r²SCAN+U run on MnSnF₆ [#225] finished: magnetic moment per formula unit = 0.00 μB
r²SCAN+U+rVV10 run on LiTi₂Cl₆ [#5] finished: total spin moment = 0.00 μB/formula unit
r²SCAN run on Mo₃Ni₃C [#227] (remark: the magnetic order is undecided) finished: net magnetic moment = 0.68 μB/formula unit
GGA-PBE run on Co₄NiPtCu₂ [#10] (remark: another spin order may be lower) finished: magnetic moment = 7.60 μB/formula unit
r²SCAN+rVV10 run on LiAlSi₇C₈ [#8] finished: total magnetic moment per formula unit = 0.00 μB
r²SCAN run on monazite terbium phosphate (remark: 4f moments left out) finished: net magnetic moment = 0.00 μB/formula unit
r²SCAN+U run on K₂Cu₃Ge₅O₁₄ [#2] finished: magnetic moment = 0.00 μB/formula unit
HSE run on Mn₂Fe₂PdPt [#10] (remark: not the ground state) finished: magnetic moment = 15.26 μB/formula unit
r²SCANh run on La₁₂Ag₃CuGe₄S₂₈ [#143] finished: magnetic moment = 0.00 μB per formula unit
GGA-PBE run on BaLa₂NiO₅ [#140] finished: magnetic moment = 0.00 μB per formula unit
r²SCAN run on NaLi3Te2 [Pmn21] finished: total spin moment = 0.00 μB per formula unit
r²SCAN run on Ca₂Fe₂CP₂ [#12] finished: total magnetic moment = 0.00 μB per formula unit
GGA-PBE run on Y8Fe2As9 [C2/m] finished: total spin moment per formula unit = 0.00 μB
r²SCAN run on Ta₆Fe₇ mu phase finished: net moment per formula unit = 0.00 μB
r²SCAN+rVV10 run on TlCuMnTe₂ [#119] finished: total magnetic moment = 0.00 μB per formula unit
r²SCAN+rVV10 run on AcSCl [#166] finished: net magnetic moment = 0.00 μB/formula unit
r²SCAN run on Na2PuF8 [I4/mmm] finished: net moment per formula unit = 2.00 μB
r²SCAN run on huntite-type gadolinium aluminum borate finished: total magnetic moment = 7.0 μB per formula unit
r²SCAN run on LaPaO4 [R-3m] finished: total magnetic moment = 0.00 μB per formula unit
r²SCAN+rVV10 run on RbCdRuBr6 [C2] finished: magnetic moment = 1.00 μB/formula unit
r²SCAN run on barium metasilicate (BaSiO₃) [#19] finished: total magnetic moment = 0.00 μB per formula unit
SCAN run on KReBr6 [R-3] (remark: another spin order may be lower) finished: total magnetic moment = 2.00 μB per formula unit
r²SCAN+U run on Li₂VO₃ [#2] finished: net magnetic moment = 0.00 μB per formula unit
r²SCAN+rVV10 run on RbCrCl₃ [#15] (remark: not the ground state) finished: total magnetic moment = 4.0 μB/formula unit
r²SCAN+rVV10 run on UHf₄C₅ [#166] finished: magnetic moment = 0.00 μB per formula unit
GGA-PBEsol run on Fe₃Al₂ [#43] finished: total magnetic moment per formula unit = 6.00 μB
r²SCAN run on Be₃Ta₂N₄ [#194] finished: magnetic moment per formula unit = 0.00 μB
r²SCAN run on CrMn₂AsO₇ [#8] (remark: another spin order may be lower) finished: net magnetic moment = 11.0 μB per formula unit
r²SCAN run on Mg₂Zr₂(TeO₆)(BO₃)₂ [#5] finished: net moment per formula unit = 0.00 μB
GGA-PBE run on La5Ni6Ga11 [Cmmm] finished: magnetic moment per formula unit = 0.00 μB
r²SCAN+rVV10 run on Zr₅As₂Te₄ [#12] (remark: the magnetic order is undecided) finished: magnetic moment per formula unit = 0.42 μB
r²SCAN+rVV10 run on V₃PdSb₃ [#5] finished: M_tot per f.u. = 0.81 Bohr magnetons